{"compound": "Ce4Co2Sn5", "space_group": "C2/m", "method": "DFT (r2SCAN)", "mean Bader atomic volume of cerium [Å³]": 23.9, "mean Bader atomic volume of cobalt [Å³]": 16.6, "mean Bader atomic volume of tin [Å³]": 30.5}
{"compound": "Rb3Ba2NpO6", "space_group": "C2/m", "method": "DFT (r2SCAN)", "electron effective mass at 3° from the a axis [mₑ]": 5.7, "electron m* (∥ b) [mₑ]": 15, "effective electron mass at 3° to the ab-plane normal [mₑ]": 23}
{"compound": "Sc5ZrN4", "space_group": "C2/m", "method": "DFT (r2SCAN)", "volume [Å³ per atom]": 14.1}
{"compound": "MoCo2Ni", "space_group": "I-4m2", "system": "(1 0 0) surface plane, 5.3 Å thin film", "method": "DFT (r2SCAN)", "net spin moment [μB per atom]": 0.83}